Computed values

We ran r2SCAN with HSE06 band edges on As on Li's site in LiAsF6 (space group R-3) (in the growth that favours it most) (remark: further charges may be stable) and found that its formation energy with Fermi level in mid gap is 2.70 eV.
When W3Rh2Ir3 (space group Immm) is calculated with DFT-r2SCAN, the states at Fermi level with spin-orbit coupling is 0.57 per eV per atom and the cohesive energy with spin-orbit coupling is 6.81 eV/atom.
When Nb3Pt(100) [Pm-3n] on top of B6O(01-12) [R-3m] is calculated with r2SCAN+rVV10 (remark: this method failed a lab check: work of separation), the work of separation is 4.44 J/m².
We ran DFT-r2SCAN on Cr12P7 (space group P-6) and found that its formation energy is -0.41 eV per atom.
We ran DFT-r2SCAN on Li3TlIn2O6 (space group C2/m) and found that its mean electron effective mass is 0.37 electron masses.
We ran DFT-r2SCAN on La2NiGaSe5 (space group Cmc21) and found that its energy above hull is 90 meV/atom, its cohesive energy is 4.57 eV/atom and its density is 5.97 g/cm³.
When YMg14Sb (space group Amm2) is calculated with DFT-r2SCAN, the resistivity times mean free path along worst axis is 28.6 ×10⁻¹⁶ Ω m².
We ran DFT-r2SCAN on ScNi4Si3 (space group Amm2) and found that its density is 6.06 g/cm³, its energy above competing phases is 29 meV/atom, its cohesive energy is 5.27 eV/atom and its states at Fermi level is 0.48 per eV per atom.
We ran DFT-r2SCAN on BaAuIn2Ga (space group I4mm) and found that its interband ε2 (3 eV) is 12 and its interband ε2 (5 eV) is 5.2.
When a (001) surface slab of TiTaSn (about 7 Å thick, with Al for the outermost Sn) is calculated with DFT-PBEsol, the density of states within about 0.2 eV of the Fermi level is 1.449 states/eV per atom.
When Y2SnI2 (space group R-3m) is calculated with DFT-HSE06, the computed least direct gap is 0.89 eV, the computed band gap with spin-orbit coupling is 0.15 eV and the computed least direct gap with spin-orbit coupling is 0.87 eV.
When YAg2Zn3 (space group P6/mmm) is calculated with DFT-r2SCAN, the quadrupole coupling size (Zn) is 9.27 MHz and the highest NQR line (Zn) is 2.59 MHz.
When Sc4InSiN2 (space group P-6m2) is calculated with DFT-r2SCAN, the interband ε2 (0.5 eV) is 25, the interband ε2 (0.75 eV) is 17, the interband ε2 (1 eV) is 26, the interband ε2 (1.25 eV) is 40, the interband ε2 (1.5 eV) is 20 and the interband ε2 (2 eV) is 12.
When ordered Hf0.5Ti0.5Te2 (space group P2/m) (at 6 GPa) is calculated with r2SCAN+D3(BJ), the density of states within about 0.2 eV of the Fermi level is 0.320 states/eV per atom.
We ran DFT-r2SCAN on W5As4 (space group I4/m) and found that its interband ε2 (0.5 eV) is 32, its interband ε2 (0.75 eV) is 28, its interband ε2 (1 eV) is 26, its interband ε2 (1.25 eV) is 22, its interband ε2 (1.5 eV) is 24 and its interband ε2 (2 eV) is 23.
When Ba2Cd3Bi4 (space group Cmce) is calculated with r2SCAN+rVV10, the states at the Fermi level is 0.32 per eV per atom.